* K2CaPaS4 (space group P2/m): hybrid DFT (HSE06) theoretical bandgap energy 2.0 eV
* Mg-Rh-Cu compound Mg₃Rh₂Cu (space group P4/mmm): DFT (r2SCAN) theoretical bandgap energy 0.0 eV